DFT results

Task: estimate the r2SCAN result for Ag$_{2}$Cr$_{3}$TaS$_{8}$ (silver chromium tantalum sulfide) (space group #6).
Answer: unit-cell volume (Z = 1) 278.3 Å³

Task: estimate the PBE result for intermetallic LiAu$_{3}$ (space group #221).
Answer: cell volume 67.77 Å³, number of formula units Z 1 and volume per atom 16.94 Å³

Task: estimate the r²SCAN+rVV10 result for Cd$_{4}$BeS$_{5}$ (cadmium beryllium sulfide) (space group #82).
Answer: conventional cell volume (Z = 2) 447.0 Å³

Task: estimate the PBEsol result for MgPbSeTe (space group #31).
Answer: unit cell volume 235.5 Å³ and number of formula units Z 2

Task: estimate the PET-OMAD-S (machine-learned potential) result for intermetallic Rh$_{4}$Cu$_{2}$Ag$_{3}$ (space group #71).
Answer: unit cell volume 253.5 Å³ and number of formula units Z 2

Q: What does PBEsol+U give for pyrite FeS2 (space group Pa-3)?
A: The unit cell volume (Z = 4) is 156.3 Å³.

Q: What does PBEsol give for WMo2Ni2 (space group I4mm)?
A: The conventional cell volume (10 atoms) is 134.2 Å³.

Task: estimate the PBE result for CdZn$_{5}$Se$_{6}$ (cadmium zinc selenide) (space group #156).
Answer: cell volume V (12 atoms) 294.5 Å³

Task: estimate the PBEsol result for Sn6SiGe3 (space group R3m).
Answer: cell volume V (hexagonal axes) 883.9 Å³ and number of formula units Z 3

Q: What does r2SCAN give for Ca2AlSbO6 (space group P21/c)?
A: The unit-cell volume is 220.4 Å³ and the number of atoms in the cell is 20.

Q: What does r²SCAN+D3(BJ)-ATM give for Al$_{5}$P$_{2}$As$_{2}$Sb (space group #160)?
A: The conventional cell volume (hexagonal axes) is 685.9 Å³ and the number of formula units Z is 3.

Task: estimate the LDA result for PbSnS2 (space group C2/m).
Answer: unit-cell volume (Z = 4) 380.4 Å³